Simulation summary

[r2SCAN meta-GGA] Cs3Mg2CdF9 (P-3m1, No. 164): volume of the unit cell = 234.1 Å³, number of atoms in the cell = 15, volume per atom = 15.61 Å³
[PET-OMat-S (machine-learned potential)] CaSi2Al2 (P4/nmm, No. 129): cell volume (Z = 2) = 200.1 Å³
[r2SCAN meta-GGA] BaMg2SbBi (Cm, No. 8): unit-cell volume (Z = 2) = 334.2 Å³
[PBE+U] Ni3Ga4B3O15 (P1, No. 1): unit cell volume = 292.2 Å³, number of atoms in the cell = 25, volume per atom = 11.69 Å³
[r2SCAN+rVV10] CsSrSmCl6 (P-31c, No. 163): unit cell volume (Z = 2) = 664.7 Å³
[r2SCAN+rVV10] ZrSnSiO6 (C2/m, No. 12): conventional cell volume (144 atoms) = 1613 Å³, volume per atom = 11.20 Å³
[r2SCAN meta-GGA] Sr3Pt4Zn4 (Immm, No. 71): unit cell volume (22 atoms) = 480.0 Å³
[TM] MnIrTe (F-43m, No. 216): unit cell volume (12 atoms) = 225.4 Å³
[DFT (PBE)] In2Ga2N3Sb (Pm, No. 6): volume of the conventional unit cell (8 atoms) = 138.1 Å³
[PET-OMat-S (machine-learned potential)] GeSiC2 (R3m, No. 160): cell volume V (hexagonal axes) = 135.8 Å³, number of formula units Z = 3
[SevenNet-0 (machine-learned potential)] Ti4FeCu3 (P4/mmm) (remark: doubtful: it relaxed to a cell whose proportions differ from the given one's by over 8%): volume of the conventional unit cell (Z = 1) = 113.9 Å³, volume per atom = 14.24 Å³
[DFT (PBEsol)] Mg2ScCu (P4mm, No. 99): conventional cell volume = 77.14 Å³, number of atoms in the cell = 4
[PBE+U] CdFeCr2O6 (Pmc2_1, No. 26): cell volume V (20 atoms) = 211.4 Å³
[PET-OMat-S (machine-learned potential)] Zr3TiCo4Ge4 (Cm, No. 8): unit cell volume = 372.9 Å³, number of formula units Z = 2, volume per atom = 15.54 Å³
[r2SCAN meta-GGA] Sc6VO12 (R-3, No. 148): cell volume (hexagonal axes) = 628.7 Å³, number of formula units Z = 3, volume per atom = 11.03 Å³
[PET-OMat-S (machine-learned potential)] EuSrAg2As2 (P-3m1): conventional cell volume = 149.0 Å³, number of atoms in the cell = 6